## VZn2Ga (space group P4/mmm), neutral O interstitial, 32-atom cell, from the pure elements
GGA-PBEsol results
E_form: -0.6 eV

## cubic MgRhCoSi (space group F-43m), neutral Mg-on-Co antisite defect, 32-atom cell, from the pure elements
SCAN results
remark: doubtful: it includes the strain energy of another functional's geometry
E_form: 1.4 eV